[r2SCAN] tetragonal NaNbO3 (P4/mbm): hole mass (in the ab plane) = 2.7 m_e, hole mass (along c) = 1.1 m_e